{"compound": "SnBi4Se7", "space_group": "P-3m1", "method": "r2SCAN+rVV10 and r2SCAN", "average energy of the polar longitudinal-optic modes [meV]": 18}
{"compound": "ordered Mg0.75Hg0.25Se", "space_group": "Pmn21", "method": "r2SCAN+rVV10 and r2SCAN", "average energy of the polar longitudinal-optic modes [meV]": 26}
{"compound": "ordered BaSe0.5S0.5", "space_group": "R-3m", "method": "r2SCAN+rVV10 and r2SCAN", "average energy of the polar longitudinal-optic modes [meV]": 27}
{"compound": "alpha-V2O5", "space_group": "Pmmn", "method": "r2SCAN+rVV10 and r2SCAN", "average energy of the polar longitudinal-optic modes [meV]": 88}